Simulation summary

Q: What does r2SCAN give for DyNiGa (Pnma)?
A: The G is 27.5 GPa, the Young's modulus is 75.5 GPa, the ν is 0.37, the ρ is 9.16 g/cc, the B is 99.0 GPa and the universal elastic anisotropy index is 1.7.

Task: estimate the r2SCAN result for zinc gallium sulfide (R3m, no. 160).
Answer: G 23 GPa and Young's modulus 59 GPa

Task: estimate the r2SCAN result for scheelite-type yttrium vanadate (I41/a, no. 88).
Answer: G 64 GPa and Young's modulus 170 GPa
Measurements on YVO4 (I41/amd) find a Young's modulus of 133 GPa.

Task: estimate the r2SCAN result for FeCo2Sn3 (Cmmm, no. 65).
Answer: G 58 GPa and Young's modulus 149 GPa

Q: What does r2SCAN+rVV10 give for C20H24CuN18O8 (P-1, no. 2)?
A: The G is 6.7 GPa, the Young's modulus is 18.1 GPa, the ν is 0.34, the ρ is 1.73 g/cc, the B is 18.5 GPa and the universal elastic anisotropy index is 1.0.

Q: What does r2SCAN give for KTaMoO6 (P3)?
A: The G is 24 GPa and the Young's modulus is 63 GPa.

Task: estimate the r2SCAN result for Ca2RuIrO6 (C2/m).
Answer: G 86.9 GPa, Young's modulus 224 GPa, ν 0.29, ρ 6.94 g/cc, B 174 GPa and universal elastic anisotropy index 0.62

Q: What does r2SCAN give for CaAlO(BO3) (Ccc2, no. 37)?
A: The G is 30 GPa and the Young's modulus is 81 GPa.

Task: estimate the r2SCAN result for TlPbAl3SiO8 (Pc).
Answer: G 38 GPa and Young's modulus 97 GPa

Q: What does r2SCAN give for Sb2O(SO4)(TeO3) (P-1, no. 2)?
A: The G is 18.5 GPa, the Young's modulus is 48.0 GPa, the ν is 0.29, the ρ is 4.78 g/cc, the B is 37.0 GPa and the universal elastic anisotropy index is 1.7.

Task: estimate the r2SCAN+U result for Mg2Cr3O8 (P63mc, no. 186).
Answer: G 71.9 GPa, Young's modulus 187 GPa, ν 0.30, ρ 4.09 g/cc, B 149 GPa and universal elastic anisotropy index 0.62

Q: What does r2SCAN give for SrCd(CO3)2 (R-3, no. 148)?
A: The G is 26 GPa and the Young's modulus is 72 GPa.

Q: What does r2SCAN+U give for Ba2SrMoO6 (P21/c, no. 14)?
A: The G is 37 GPa and the Young's modulus is 100 GPa.

Task: estimate the r2SCAN result for V2RuGe (Ama2, no. 40).
Answer: G 118 GPa, Young's modulus 300 GPa, ν 0.27, ρ 8.62 g/cc, B 221 GPa and universal elastic anisotropy index 0.08

Task: estimate the r2SCAN result for WMoNi2P4 (P-6m2, no. 187).
Answer: G 120 GPa, Young's modulus 300 GPa, ν 0.25, ρ 8.07 g/cc, B 202 GPa and universal elastic anisotropy index 0.20

Q: What does r2SCAN+rVV10 give for C4H4N2S2 (P21/c, no. 14)?
A: The G is 5.2 GPa, the Young's modulus is 13.9 GPa, the ν is 0.33, the ρ is 1.66 g/cc, the B is 12.7 GPa and the universal elastic anisotropy index is 5.7.

Q: What does r2SCAN give for YSc3Zn2 (Pmc21)?
A: The G is 37.8 GPa, the Young's modulus is 95.0 GPa, the ν is 0.26, the ρ is 4.47 g/cc, the B is 64.7 GPa and the universal elastic anisotropy index is 0.58.

Task: estimate the r2SCAN result for DyCoGe (Pnma).
Answer: G 66 GPa and Young's modulus 160 GPa

Q: What does r2SCAN give for Zr2NiRuBi2 (I-42d, no. 122)?
A: The G is 60.6 GPa, the Young's modulus is 157 GPa, the ν is 0.29, the ρ is 9.96 g/cc, the B is 127 GPa and the universal elastic anisotropy index is 0.08.

Task: estimate the r2SCAN result for LaYNi10 (Pmmm).
Answer: G 69 GPa and Young's modulus 181 GPa

Q: What does r2SCAN give for CaY3Ag4 (P4/mmm, no. 123)?
A: The G is 26.3 GPa, the Young's modulus is 68.9 GPa, the ν is 0.31, the ρ is 6.35 g/cc, the B is 60.9 GPa and the universal elastic anisotropy index is 0.08.

Q: What does r2SCAN give for Pd2Pt5Cu (I4/mmm, no. 139)?
A: The G is 71.8 GPa, the Young's modulus is 196 GPa, the ν is 0.36, the ρ is 17.6 g/cc, the B is 236 GPa and the universal elastic anisotropy index is 0.58.

Q: What does r2SCAN give for barium cuprate (P63/mmc, no. 194)?
A: The G is 12.5 GPa, the Young's modulus is 34.9 GPa, the ν is 0.39, the ρ is 4.41 g/cc, the B is 50.5 GPa and the universal elastic anisotropy index is 1.2.
When BaCuO2 (Im-3m) is measured, the bulk modulus is 114 GPa.

Task: estimate the r2SCAN result for HfNbC2 (R-3m, no. 166).
Answer: G 208 GPa and Young's modulus 501 GPa